Simulation summary

Formula & Space group & Method & Result \\
\hline
PdSr2Sb3 & No. 25 & r²SCAN+rVV10 & shortest Pd–Sb bond length 2.59 Å; minimum Sb–Sb interatomic distance 2.94 Å; shortest Sr–Sb bond length 3.38 Å; shortest Sr–Pd bond length 3.43 Å \\
KEuC2O6 & No. 15 & r²SCAN & average Bader volume per K atom 19.2 Å³; average Bader volume per Eu atom 15.0 Å³; average Bader volume per C atom 3.2 Å³; average Bader volume per O atom 15.7 Å³ \\
Ag2Pd6BP & No. 148 & r²SCAN & density of states at the Fermi level 0.24 per eV per atom \\
AuSc2Ge2 & No. 127 & r²SCAN & total DOS at the Fermi energy calculated with SOC 0.46 per eV per atom \\